Calculated properties

Formula & Symmetry & Case & expt. & Method & Remark & Result \\
\hline
SrAl$_{2}$TeO$_{6}$ & C2/c & - & - & DFT (r2SCAN) & - & constant-volume heat capacity (Cv, 50 K) 28 J/(mol K); constant-volume heat capacity (Cv, 100 K) 75 J/(mol K); constant-volume heat capacity (Cv, 200 K) 142 J/(mol K); constant-volume heat capacity (Cv, 298 K) 181 J/(mol K); constant-volume heat capacity (Cv, 600 K) 226 J/(mol K); constant-volume heat capacity (Cv, 1000 K) 240 J/(mol K) \\
Hf$_{2}$VTe$_{6}$ & C2/m & - & - & PBEsol+DMFT & - & linear specific heat coefficient γ 53.811 mJ/(mol K²) \\
Zn$_{7}$Ga$_{3}$ & C2/m & - & - & DFT (r2SCAN) & - & energy above the ground-state hull 57 meV atom⁻¹; atomisation energy per atom 1.82 eV per atom; electronic density of states at the Fermi level N(E$_{F}$) 0.22 per eV per atom; Sommerfeld constant without mass enhancement 5.3 mJ/(mol K²); D$_{calc}$ 7.05 g/cc \\
K2SbB3O8 & P21/c & - & - & DFT (r2SCAN) & - & entropy of lattice vibrations at 50 K 18 J/(mol K); entropy of lattice vibrations at 100 K 63 J/(mol K); entropy of lattice vibrations at 200 K 153 J/(mol K); entropy of lattice vibrations at 298 K 230 J/(mol K); entropy of lattice vibrations at 600 K 412 J/(mol K); entropy of lattice vibrations at 1000 K 571 J/(mol K) \\
CaMg$_{2}$BiAs & P3m1 & - & - & DFT (r2SCAN) & - & lowest zone-center optical phonon frequency (negative if imaginary) 83.95 cm^-1; directionally averaged linear coefficient of thermal expansion (CTE) at 300 K 14.27 10⁻⁶/K; linear thermal expansivity normal to the c-axis at 300 K 12.92 10⁻⁶/K; α$_{c}$ at 300 K 16.97 10⁻⁶/K; Grüneisen parameter at 300 K 1.333; molar heat capacity at constant pressure and 300 K 119.70 J/(mol K) \\
CeCo4B4-type erbium rhodium boride (ErRh4B4) & - & - & - & DFT (r2SCAN) & - & energy above the ground-state hull 16 meV atom⁻¹; electronic density of states at the Fermi level N(E$_{F}$) 0.46 per eV per atom; Sommerfeld constant without mass enhancement 9.72 mJ/(mol K²); D$_{calc}$ 9.97 g/cc \\
alpha-trisilicon tetranitride (Si3N4) & P31c & - & Si3N4 (phase not stated): standard entropy = 64.2 J/(mol K) (298.15 K) & DFT (r2SCAN) & - & entropy of lattice vibrations at 50 K 0.7 J/(mol K); entropy of lattice vibrations at 100 K 6.3 J/(mol K); entropy of lattice vibrations at 200 K 30.8 J/(mol K); entropy of lattice vibrations at 298 K 60.2 J/(mol K); entropy of lattice vibrations at 600 K 143.5 J/(mol K); entropy of lattice vibrations at 1000 K 221.9 J/(mol K) \\
Ti$_{6}$W$_{5}$Al & Immm & uniaxial strain ε = +3% along [100] & - & PBEsol+DMFT & - & linear specific heat coefficient γ 29.66 mJ/(mol K²) \\
Li$_{2}$MoTe$_{4}$ & I-42m & pressure: 3 GPa & - & PBEsol+DMFT & - & linear specific heat coefficient γ 0.427 mJ/(mol K²) \\
Dy2Ni2Sn & P4/mbm & - & - & DFT (r2SCAN) & 4f levels left out & energy above the ground-state hull 20 meV atom⁻¹; electronic density of states at the Fermi level N(E$_{F}$) 0.55 per eV per atom; Sommerfeld constant without mass enhancement 6.45 mJ/(mol K²); D$_{calc}$ 9.58 g/cc; ΔH$_{f}$ (incl. SOC) -0.606 eV per atom \\
ScSbO$_{4}$ & P2$_{1}$/c & - & - & r2SCAN, quasi-harmonic to first order, at constant pressure, with the electrons' part, if any & - & constant-pressure heat capacity C$_{p}$ at 300 K computed with the r2SCAN functional 110.4 J/(mol K) \\
Y2Ni4Al5 & Fmmm & - & - & DFT (r2SCAN) & - & energy above the ground-state hull 84 meV atom⁻¹; atomisation energy per atom 4.65 eV per atom; electronic density of states at the Fermi level N(E$_{F}$) 0.39 per eV per atom; Sommerfeld constant without mass enhancement 10.0 mJ/(mol K²); D$_{calc}$ 5.09 g/cc \\
SrPdP & P-6m2 & - & - & DFT (r2SCAN) & - & energy above the ground-state hull 0.0 meV atom⁻¹; atomisation energy per atom 4.21 eV per atom; electronic density of states at the Fermi level N(E$_{F}$) 0.40 per eV per atom; Sommerfeld constant without mass enhancement 2.82 mJ/(mol K²); D$_{calc}$ 5.65 g/cc \\
Ti$_{3}$TaN$_{4}$ & Pm-3m & - & - & DFT (r2SCAN) & - & entropy of lattice vibrations at 50 K 6.4 J/(mol K); entropy of lattice vibrations at 100 K 33.6 J/(mol K); entropy of lattice vibrations at 200 K 95.2 J/(mol K); entropy of lattice vibrations at 298 K 148.8 J/(mol K); entropy of lattice vibrations at 600 K 268.0 J/(mol K); entropy of lattice vibrations at 1000 K 365.6 J/(mol K) \\
antiperovskite Gd$_{3}$AlC & - & - & - & DFT (r2SCAN) & - & energy above the ground-state hull 0.0 meV atom⁻¹; atomisation energy per atom 5.05 eV per atom; electronic density of states at the Fermi level N(E$_{F}$) 0.08 per eV per atom; Sommerfeld constant without mass enhancement 0.95 mJ/(mol K²); D$_{calc}$ 7.02 g/cc \\
NiP$_{2}$ (nickel diphosphide) & Pnnm & - & NiP2 (phase not stated): density = 4.7 g/cm³ (synthesised at 65 kbar) & DFT (r2SCAN) & - & energy above the ground-state hull 0.0 meV atom⁻¹; atomisation energy per atom 4.24 eV per atom; electronic density of states at the Fermi level N(E$_{F}$) 0.19 per eV per atom; Sommerfeld constant without mass enhancement 1.32 mJ/(mol K²); D$_{calc}$ 4.87 g/cc \\
Ti$_{6}$GaP$_{2}$ & P-62m & - & - & DFT (r2SCAN) & - & energy above the ground-state hull 47 meV atom⁻¹; atomisation energy per atom 5.08 eV per atom; electronic density of states at the Fermi level N(E$_{F}$) 0.36 per eV per atom; Sommerfeld constant without mass enhancement 7.56 mJ/(mol K²); D$_{calc}$ 5.04 g/cc \\
Yb2Cu2Al & Immm & - & - & DFT (r2SCAN) & - & energy above the ground-state hull 0.0 meV atom⁻¹; atomisation energy per atom 3.43 eV per atom; electronic density of states at the Fermi level N(E$_{F}$) 0.85 per eV per atom; Sommerfeld constant without mass enhancement 10.00 mJ/(mol K²); D$_{calc}$ 8.45 g/cc; ΔH$_{f}$ (incl. SOC) -0.367 eV per atom \\
Cu$_{4}$Au$_{3}$Al$_{4}$ & I4/mmm & - & - & DFT (r2SCAN) & - & energy above the ground-state hull 44 meV atom⁻¹; atomisation energy per atom 3.92 eV per atom; electronic density of states at the Fermi level N(E$_{F}$) 0.22 per eV per atom; Sommerfeld constant without mass enhancement 5.6 mJ/(mol K²); D$_{calc}$ 10.18 g/cc; ΔH$_{f}$ (incl. SOC) -0.282 eV per atom \\
MgLaPd2Ge2 & P-3m1 & (10-10) surface, 11.2 Å film & - & PBEsol+DMFT & - & linear specific heat coefficient γ 9.144 mJ/(mol K²) \\
Eu$_{5}$O$_{4}$(SeO$_{3}$)$_{2}$I$_{3}$ & C2/m & - & - & DFT (r2SCAN) & - & energy above the ground-state hull 0.0 meV atom⁻¹; atomisation energy per atom 4.64 eV per atom; electronic density of states at the Fermi level N(E$_{F}$) 0.55 per eV per atom; Sommerfeld constant without mass enhancement 25.8 mJ/(mol K²); D$_{calc}$ 6.28 g/cc; ΔH$_{f}$ (incl. SOC) -2.248 eV per atom \\
MgCo$_{2}$Al$_{3}$ & P4/mmm & - & - & DFT (r2SCAN) & - & energy above the ground-state hull 77 meV atom⁻¹; atomisation energy per atom 3.98 eV per atom; electronic density of states at the Fermi level N(E$_{F}$) 0.33 per eV per atom; Sommerfeld constant without mass enhancement 4.62 mJ/(mol K²); D$_{calc}$ 4.49 g/cc \\
AgAuTe$_{2}$Se$_{2}$ & P2/c & - & - & r2SCAN+rVV10 & - & energy above the ground-state hull 32 meV atom⁻¹; atomisation energy per atom 2.98 eV per atom; electronic density of states at the Fermi level N(E$_{F}$) 0.05 per eV per atom; Sommerfeld constant without mass enhancement 0.72 mJ/(mol K²); D$_{calc}$ 7.71 g/cc; ΔH$_{f}$ (incl. SOC) -0.076 eV per atom \\
Y$_{11}$Ga$_{20}$CrO$_{48}$ & C2 & - & - & a learned potential, harmonic, on a structure that the potential relaxed and DFT didn't & - & upper-to-lower edge frequency ratio of the lowest phonon band gap (machine-learning potential, 1 if no gap) 1.02; zero-point energy from a machine-learned potential 70.3 meV atom⁻¹; vibrational entropy at 298 K from a machine-learning potential 1408 J/(mol K) \\
SrPtSb & P-6m2 & - & - & r2SCAN+rVV10 & - & energy above the ground-state hull 6 meV atom⁻¹; atomisation energy per atom 4.68 eV per atom; electronic density of states at the Fermi level N(E$_{F}$) 0.45 per eV per atom; Sommerfeld constant without mass enhancement 3.18 mJ/(mol K²); D$_{calc}$ 8.44 g/cc; ΔH$_{f}$ (incl. SOC) -1.034 eV per atom \\
CrCo$_{2}$ & P2$_{1}$/m & - & - & PBEsol+DMFT & - & linear specific heat coefficient γ 10.524 mJ/(mol K²) \\
amorphous W50B26Ta24 & - & - & - & DFT (r2SCAN) & a learned potential made the glass & vibrational entropy at 300 K 3.62 k_B per atom; vibrational zero-point energy 45.2 meV atom⁻¹ \\
Ca$_{3}$IrN$_{3}$ & Cmcm & - & - & DFT (r2SCAN) & - & entropy of lattice vibrations at 50 K 9.8 J/(mol K); entropy of lattice vibrations at 100 K 41.3 J/(mol K); entropy of lattice vibrations at 200 K 107.8 J/(mol K); entropy of lattice vibrations at 298 K 161.0 J/(mol K); entropy of lattice vibrations at 600 K 270.2 J/(mol K); entropy of lattice vibrations at 1000 K 356.3 J/(mol K) \\
VRuRhIr & Pmmm & - & - & DFT (r2SCAN) & - & energy above the ground-state hull 15 meV atom⁻¹; atomisation energy per atom 6.26 eV per atom; electronic density of states at the Fermi level N(E$_{F}$) 0.75 per eV per atom; Sommerfeld constant without mass enhancement 7.04 mJ/(mol K²); D$_{calc}$ 13.7 g/cc; ΔH$_{f}$ (incl. SOC) -0.379 eV per atom \\
MgHf2Zr & P4/mmm & - & - & DFT (r2SCAN) & - & energy above the ground-state hull 93 meV atom⁻¹; atomisation energy per atom 4.95 eV per atom; electronic density of states at the Fermi level N(E$_{F}$) 0.97 per eV per atom; Sommerfeld constant without mass enhancement 9.12 mJ/(mol K²); D$_{calc}$ 8.71 g/cc; ΔH$_{f}$ (incl. SOC) 0.078 eV per atom \\
Co$_{2}$ScO$_{6}$ & P-31m & - & - & PBEsol+DMFT & - & linear specific heat coefficient γ 61.650 mJ/(mol K²) \\
SrMg$_{2}$P$_{2}$ & P-3m1 & - & - & PET-OMAD-S (machine-learned potential) & - & lowest zone-center optical phonon frequency (negative if imaginary) 130.0 cm^-1; directionally averaged linear coefficient of thermal expansion (CTE) at 300 K 13.48 10⁻⁶/K; linear thermal expansivity normal to the c-axis at 300 K 10.10 10⁻⁶/K; α$_{c}$ at 300 K 20.26 10⁻⁶/K; Grüneisen parameter at 300 K 1.310; molar heat capacity at constant pressure and 300 K 115.10 J/(mol K) \\